Calculated properties

Crystal	Method	Remark	κ_min (Cahill-Pohl, 300 K) [W/m-K]	High-temperature minimum thermal conductivity (Cahill model) [W/m-K]	Compressional wave velocity [km/s]	Shear wave velocity [km/s]
amorphous Si56Ge24Al20 oxide	r2SCAN+rVV10	a learned potential made the glass	0.91	1.0	5.01	2.96
non-crystalline Te67Ge25Ga8	r2SCAN+rVV10	a learned potential made the glass; its conductivities tend to be high	0.26	0.26	2.36	1.30
amorphous In63Sn37 oxide	r2SCAN+rVV10	a learned potential made the glass	0.92	1.0	5.09	2.57
non-crystalline Si0.29C0.38H0.33 (ρ = 2.379 g/cm³)	r2SCAN+rVV10	a learned potential made the glass	1.7	2.7	9.55	5.73
non-crystalline Te62S31Sn7	r2SCAN+rVV10	a learned potential made the glass; its conductivities tend to be high	0.25	0.25	2.24	1.22
amorphous Ge30Te57Se13	r2SCAN+rVV10	a learned potential made the glass; its conductivities tend to be high	0.25	0.25	2.26	1.24
non-crystalline SnO2-WO3-Al2O3 (molar ratio 69.6:21.7:8.7)	r2SCAN+rVV10	a learned potential made the glass	0.89	0.98	4.62	2.58
non-crystalline Sb43Te35Ge22	r2SCAN+rVV10	a learned potential made the glass; its conductivities tend to be high	0.29	0.29	2.51	1.38
amorphous As2S3	r2SCAN+rVV10	a learned potential made the glass; its conductivities tend to be high	0.33	0.33	2.54	1.37
non-crystalline SiO2-CaO-MgO (molar ratio 55:36:9)	r2SCAN+rVV10	a learned potential made the glass	1.0	1.2	5.82	3.22
amorphous Hf74Si18Mg8 oxide	r2SCAN+rVV10	a learned potential made the glass	0.92	1.0	4.75	2.53
amorphous B54Si31Ti15 oxide	r2SCAN+rVV10	a learned potential made the glass	0.91	1.0	4.67	2.68
non-crystalline Si0.62Al0.38O1.55N0.17	r2SCAN+rVV10	a learned potential made the glass	1.3	1.6	7.02	4.06
an amorphous solid of 70.1% TeO2, 24.9% WO3, 5.0% ZrO2 by moles	r2SCAN+rVV10	a learned potential made the glass	0.59	0.61	3.17	1.77
non-crystalline In2O3-SnO2-Ga2O3 (33.1 mol% In2O3 and 4.8 mol% Ga2O3, balance SnO2)	r2SCAN+rVV10	a learned potential made the glass	0.92	1.0	5.04	2.59
non-crystalline HfO2-SiO2-Nb2O5 (molar ratio 52.6:42.1:5.3)	r2SCAN+rVV10	a learned potential made the glass	0.90	1.0	4.82	2.62
non-crystalline GeO2-doped SiO2 (14 mol% GeO2)	r2SCAN+rVV10	a learned potential made the glass	0.99	1.1	5.54	3.28
non-crystalline S42Te38Ge20	r2SCAN+rVV10	a learned potential made the glass; the alloy has partly unmixed; its conductivities tend to be high	0.26	0.27	2.27	1.27
non-crystalline Se81Sb13In6	r2SCAN+rVV10	a learned potential made the glass; its conductivities tend to be high	0.26	0.26	2.17	1.17
non-crystalline Al2O3-SiO2-B2O3 (molar ratio 43.7:41.3:15.1)	r2SCAN+rVV10	a learned potential made the glass	1.2	1.5	6.53	3.80
amorphous As15Se85	r2SCAN+rVV10	a learned potential made the glass; its conductivities tend to be high	0.23	0.23	1.98	1.04
amorphous Sb31As19Se50	r2SCAN+rVV10	a learned potential made the glass; its conductivities tend to be high	0.26	0.26	2.23	1.17